With WC, we obtain for FeCrB2 (space group Pmc21) a total magnetic moment of 1.85 μB per formula unit.
With r2SCAN+U+rVV10, we obtain for Mo3MgF20 (space group C2/m) a net moment per formula unit of 0.00 μB.
With r²SCAN, we obtain for Co3Mn (space group P4/mmm) a magnetic moment of 8.90 μB/formula unit.
With r2SCAN+rVV10, we obtain for TiSbSe3 (space group Pnma) a net moment per formula unit of 1.0 μB.
With r2SCAN+rVV10, we obtain for GaSbCl (space group P-3m1) a net magnetic moment per f.u. of 0.00 Bohr magnetons.
Calculations on PdCo3Fe4 (space group P4/mmm) with AM05 (remark: another spin order may be lower) yield a total spin moment per formula unit of 16.43 μB.
With GGA-PBEsol, we obtain for GaIrRuMn (space group R3m) a magnetic moment of 0.00 μB per formula unit.
Calculations on AlFeMg4O7 (space group P63/mmc) with PBE+U (remark: another spin order may be lower) yield a total magnetic moment per formula unit of 5.00 μB.
Calculations on diamminenickel(II) iodide (Ni(NH3)2I2) (space group Imm2) with r2SCAN+rVV10 yield a total spin moment of 0.00 μB per formula unit.
With GGA-PBEsol, we obtain for NbCrBa2S4O2 (space group I4/mmm) (remark: not the ground state) a magnetic moment of 2.79 μB/formula unit.
Calculations on Ni7Co12Li2 (space group P3m1) with r²SCAN (remark: the magnetic order is undecided) yield a net magnetic moment per f.u. of 26.29 Bohr magnetons.
With r2SCAN+D3(BJ), we obtain for VF3 (space group C2/m) (remark: another spin order may be lower) a net magnetic moment of 2.0 μB per formula unit.
With r2SCAN+rVV10, we obtain for Hf3CrS8 (space group R-3m) (remark: the magnetic order is undecided) a total magnetic moment of 0.00 μB per formula unit.
Calculations on Fe2BaS4 (space group P4/nbm) with r²SCAN (remark: the magnetic order is undecided) yield a magnetic moment of 0.00 μB per formula unit.
Calculations on Pd9NiIn2 (space group P4/mmm) with GGA-PBEsol (remark: other calculations of this phase find no net moment) yield a total magnetic moment of 0.53 μB/formula unit.
With HSEsol, we obtain for Cd2CaAsP (space group P3m1) a net moment of 0.00 μB/formula unit.